Formula & Space group & Theory & Remark & Result \\
\hline
monoclinic NaHSe (sodium hydroselenide) & C2/m & LDA & doubtful: it relaxed to a cell whose proportions differ from the given one's by over 8% & unit cell volume (12 atoms) 251.2 Å³ \\
monoclinic HgAuPS4 & C2 & r²SCAN+D4 & - & unit cell volume 344.5 Å³; number of atoms in the cell 14; volume per atom 24.61 Å³ \\
orthorhombic Fr3RbCuAg3 & Fmmm & r2SCAN & - & unit cell volume 2748 Å³; number of formula units Z 8 \\
C14 Laves phase NbFe2 & - & rVV10 & - & unit cell volume (12 atoms) 157.3 Å³ \\
tetragonal NaFeAs (sodium iron arsenide) & P4/nmm & LDA & - & unit cell volume (6 atoms) 98.48 Å³ \\
orthorhombic KGeB6 & Cmce & r2SCAN & - & unit cell volume 805.8 Å³; number of atoms in the cell 64 \\
hexagonal TmCo4C & P6/mmm & PBE & - & unit cell volume 142.3 Å³; number of formula units Z 2 \\
tetragonal Sr2CaSiO5 & P4/ncc & r2SCAN & - & unit cell volume 528.5 Å³; number of formula units Z 4 \\
tetragonal Y3Ni2Au & P4/mmm & PBEsol & - & unit cell volume (Z = 1) 119.1 Å³ \\
Na3Li(SO4)2·6H2O & R3c & rev-vdW-DF2 & - & unit cell volume (hexagonal axes, Z = 6) 1855 Å³ \\
orthorhombic BAlAsSb & Pmm2 & MACE-MPA-0 (machine-learned potential) & - & unit cell volume 81.63 Å³; number of formula units Z 1 \\
monoclinic Na2HgSiSeTe3 & Cm & HSE06 & - & unit cell volume 500.6 Å³; number of atoms in the cell 16 \\
LaMnRuO6 & P4/nmm & r2SCAN & - & unit cell volume (Z = 2) 220.3 Å³ \\
tetragonal BaSrW2O8 & I-4 & sX-LDA & - & unit cell volume 354.2 Å³; number of formula units Z 2 \\
orthorhombic CsPbI3 (caesium lead iodide) & Fddd & r²SCAN+rVV10 & - & unit cell volume 4030 Å³; number of formula units Z 16 \\
hexagonal MgZrAu2 & P63/mmc & PBEsol & - & unit cell volume 151.1 Å³; number of atoms in the cell 8 \\